According to r2SCAN, Na2Ca2NpO6 [C2/m] has a Np local moment of 1.01 Bohr magnetons.
At the r2SCAN level, CuTh2(PO4)3 [C2/c] shows an average on-site IFC (Cu) of 178 N/m, an average on-site IFC (Th) of 299 N/m, an average on-site IFC (P) of 999 N/m and an average on-site IFC (O) of 333 N/m.
At the r2SCAN level, Mn2Co2Ni2InAl [P-4m2] shows a shear elastic modulus of 91.9 GPa, a modulus of elasticity in tension of 232 GPa, a lateral contraction ratio ν of 0.26, a density of 7.99 g cm⁻³, a modulus of hydrostatic compression of 161 GPa and an A^U of 0.96.
At the r2SCAN level, Ba₂LaIr [#160] shows a lanthanum electric field gradient (V_zz) of 3.69 ×10²¹ V/m², an EFG asymmetry parameter η at the La site of 0.00, a magnitude of e²qQ/h at the La site of 18.4 MHz and a highest pure quadrupole resonance frequency of lanthanum of 3.94 MHz.
According to HSE06, the (010) facet of Bi₄Nb₂O₁₁ [#2] (top layer BiO, then O, from the bulk band edges) has a valence band maximum below the vacuum level of 6.20 eV.
According to r2SCAN, Ca₂NiCoN₂ [#136] has a calcium electric field gradient (V_zz) of -2.53 ×10²¹ V/m², an EFG asymmetry parameter η at the Ca site of 0.00, a magnitude of e²qQ/h at the Ca site of 2.50 MHz, a highest pure quadrupole resonance frequency of calcium of 0.535 MHz, a nickel electric field gradient (V_zz) of -3.12 ×10²¹ V/m² and an EFG asymmetry parameter η at the Ni site of 0.35.
According to r2SCAN, In₅S₇ [#12] has an orbital-resolved DOS at E_F for In 5s (eV⁻¹ per In atom) of 0.098, an orbital-resolved DOS at E_F for In 5p (eV⁻¹ per In atom) of 0.026 and an orbital-resolved DOS at E_F for S 3p (eV⁻¹ per S atom) of 0.053.
At the r2SCAN+U+rVV10 level, Ni(NO₃)₂·6H₂O [#2] shows a mean Ni spin magnetic moment including the spin polarization it induces of 2 Bohr magnetons.
At the PBEsol level, In5As2P2Sb [P1] (P1 order with 44% unlike pairs) shows a volume of 28.0 A^3/atom.
According to r2SCAN, FeRu3Ga12 [Amm2] has a conduction-band effective mass of 0.83 m_0.
According to r2SCAN, NiB [Cmcm] (+2.25% shear strain between [100] and [010]) has a lowest zone-centre optic mode frequency (negative when imaginary) of 204.5 cm^-1.
According to HSE06, LiMnVO₄ [#91] (temperature: 300, grain: 50) (remark: without scattering by spins) has a largest principal value of the lattice thermal conductivity tensor at 300 K (HSE06, phonon BTE) of 2.06 W/m-K, a directionally averaged lattice thermal conductivity κ_L of the isotopically pure crystal at 300 K from the HSE06 phonon BTE of 1.97 W/m-K, a lattice thermal conductivity along the a axis at 300 K from the Boltzmann transport equation with HSE06 of 1.92 W/m-K, a lattice thermal conductivity along the b axis at 300 K from the Boltzmann transport equation with HSE06 of 1.92 W/m-K and a lattice thermal conductivity along the c axis at 300 K (BTE, HSE06) of 2.06 W/m-K.
According to r2SCAN, the (31-42) surface of Sr3Y(BO3)3 [R-3] (ending in O over O, O and BO, from the bulk band edges) has a valence band maximum below the vacuum level of 5.73 eV.
According to r2SCAN, the (001) facet of Zr₄BC [#74] has a surface energy γ of 1.75 J/m2.
At the r2SCAN level, HfRhP [#62] shows a 5d-projected electron count per Hf site in the occupied bands of 3.1, a Hf 5d-band center vs. E_F (occupied states) of -3.32 eV, a 4d-projected electron count per Rh site in the occupied bands of 8.2, a Rh 4d-band center vs. E_F (occupied states) of -3.30 eV, a 3p-projected electron count per P site in the occupied bands of 3.6 and a P 3p-band center vs. E_F (occupied states) of -5.19 eV.
At the r2SCAN+U level, SmCu3Fe4O12 [Im-3] (remark: 4f levels left out) shows an energy above the convex hull of 6 meV atom⁻¹, a density of 6.24 g cm⁻³ and a total mag. moment w/o 4f contribution of 0.00 μB per formula unit.